crystal	symmetry	functional	G0W0 quasiparticle lifetime of electrons 2 eV above the Fermi level [fs]	G0W0 electron inelastic mean free path at 2 eV [nm]	G0W0 electron inelastic mean free path at 5 eV [nm]	quasihole lifetime at 2 eV from one-shot GW [fs]	hole λ_inel (2 eV, G₀W₀) [nm]
intermetallic Rh2Zn	Immm, no. 71	G₀W₀@r2SCAN	4.7	5.4	2.0	2.4	0.7